trigonal In<sub>3</sub>NAsSb (space group No. 156) / SevenNet-0 (machine-learned potential) / cell volume: 158.1 Å³ / number of atoms in the cell: 6
Ba4Ti3SnO12 (space group R3m) / r2SCAN+rVV10 / cell volume (hexagonal axes): 787.8 Å³ / number of atoms in the cell: 60 / volume per atom: 13.13 Å³